Calculated properties

Q: What does r²SCAN give for orthorhombic TaNb$_5$Ru$_6$ (No. 65)?
A: The mean interband ε″ (800–2500 nm) is 44.

Q: What does r²SCAN give for tetragonal Y$_4$ZnIn (No. 123)?
A: The mean interband ε″ (800–2500 nm) is 29.

Q: What does r²SCAN give for orthorhombic BaNiAs$_2$ (No. 42)?
A: The mean interband ε″ (800–2500 nm) is 16.

Q: What does r²SCAN give for hexagonal Cr$_4$InAlC$_2$ (No. 187)?
A: The mean interband ε″ (800–2500 nm) is 32.

Q: What does r²SCAN give for triclinic Ta$_6$S (No. 2)?
A: The mean interband ε″ (800–2500 nm) is 44.

Task: estimate the r²SCAN result for hexagonal Zr$_3$Ni$_2$RhAl$_3$ (No. 189).
Answer: mean interband ε″ (800–2500 nm) 28

Q: What does r2SCAN+rVV10 give for monoclinic Ag$_2$GeSbTe$_4$ (No. 10)?
A: The mean interband ε″ (800–2500 nm) is 16.

Task: estimate the r2SCAN+rVV10 result for rhombohedral Ba$_2$CoIr (No. 160).
Answer: mean interband ε″ (800–2500 nm) 20

Task: estimate the r²SCAN result for BaAgAuSn2 (I-4m2).
Answer: mean interband ε″ (800–2500 nm) 14

Task: estimate the r²SCAN result for tetragonal GdTaSi (No. 129).
Answer: mean interband ε″ (800–2500 nm) 17

Q: What does r²SCAN give for orthorhombic Y$_5$Si$_2$As$_2$ (No. 64)?
A: The mean interband ε″ (800–2500 nm) is 15.

Q: What does r²SCAN give for orthorhombic Y$_4$PdSe$_3$ (No. 65)?
A: The mean interband ε″ (800–2500 nm) is 21.

Q: What does r²SCAN give for tetragonal Ta$_2$VMn$_3$ (No. 123)?
A: The mean interband ε″ (800–2500 nm) is 19.

Q: What does r²SCAN give for orthorhombic Ti$_3$CoN (No. 63)?
A: The mean interband ε″ (800–2500 nm) is 38.

Task: estimate the r²SCAN result for Zr2AgAu (P4mm).
Answer: mean interband ε″ (800–2500 nm) 19

Task: estimate the r²SCAN result for monoclinic MoNi (No. 11).
Answer: mean interband ε″ (800–2500 nm) 50

Q: What does r2SCAN+rVV10 give for orthorhombic PtBi$_2$ (No. 58)?
A: The mean interband ε″ (800–2500 nm) is 35.

Q: What does r²SCAN give for ZrAsP (Pnma)?
A: The mean interband ε″ (800–2500 nm) is 26.

Task: estimate the r²SCAN result for tetragonal Pt$_5$Zn$_4$In (No. 123).
Answer: mean interband ε″ (800–2500 nm) 21

Q: What does r²SCAN give for monoclinic CaMg$_2$Ga$_2$ (No. 12)?
A: The mean interband ε″ (800–2500 nm) is 21.

Task: estimate the r²SCAN result for Ta4SiB (P4/mcc).
Answer: mean interband ε″ (800–2500 nm) 32

Task: estimate the r²SCAN result for tetragonal ordered Hf$_{0.2}$Ti$_{0.8}$Mn (No. 123).
Answer: mean interband ε″ (800–2500 nm) 39

Task: estimate the r²SCAN result for tetragonal LaPdGaGe2 (I-4m2).
Answer: mean interband ε″ (800–2500 nm) 44

Task: estimate the r²SCAN result for monoclinic Ba$_2$Ru$_2$Si$_2$C (No. 12).
Answer: mean interband ε″ (800–2500 nm) 15